First-principles data

According to HSE, CuTa₃W₂ in P4/mmm, tetragonal (remark: without LO-TO splitting) has a top optical phonon of 193 cm⁻¹.
According to r²SCAN, a neutral Cl vacancy in Rb2AuCl in R-3m (28-atom cell) has a mean outward shift of the defect site's first shell of neighbours of 0.135 Å and a largest shift of a host atom of 0.145 Å.
According to r²SCAN, Cu₂GdSi₂ in I4/mmm, tetragonal has an electrons per atom (filled shells, Gd 5d) of 2.4, a band centre from the Fermi level (filled shells, Gd 5d) of -3.01 eV, an electrons per atom (filled shells, Gd 4f) of 7.0, a band centre from the Fermi level (filled shells, Gd 4f) of -5.19 eV, an electrons per atom (filled shells, Cu 3d) of 9.7 and a band centre from the Fermi level (filled shells, Cu 3d) of -3.84 eV.
According to r²SCAN, As₂Ta in C2/m, monoclinic has a mean Bader basin volume (Ta) of 13.8 Å³ and a mean Bader basin volume (As) of 20.2 Å³.
According to r²SCAN, Mo₆Ta in R-3, rhombohedral has a field gradient Vzz (Ta) of 2.93 ×10²¹ V/m², a field gradient's asymmetry (Ta) of 0.00, a quadrupole coupling size (Ta) of 225 MHz, a highest NQR line (Ta) of 48.2 MHz, a field gradient Vzz (Mo) of -1.04 ×10²¹ V/m² and a field gradient's asymmetry (Mo) of 0.21.
According to r²SCAN with HSE06 band edges, a Ba vacancy defect in B₄BaBi₂O₁₀ in P2₁/c, monoclinic (at the chemical potential limit most favorable to the defect) (remark: further charges may be stable) has a formation energy with Fermi level at valence band top (charge +4) of 2.52 eV, a formation energy with Fermi level at valence band top (charge +2) of 2.86 eV, a formation energy with Fermi level at valence band top (charge +1) of 3.75 eV, a formation energy with Fermi level at valence band top (charge 0) of 4.42 eV, a formation energy with Fermi level at valence band top (charge -1) of 4.49 eV and a formation energy with Fermi level at valence band top (charge -2) of 5.79 eV.
At the HSEsol level, olivine-type Al₂BeO₄ shows a static permittivity of 8.6. Experimentally, it has a static permittivity of 8.93 (chrysoberyl).
According to r²SCAN, GaHf₄Ni in P4/mcc, tetragonal has a site moments (Hf) of 0.06 μB.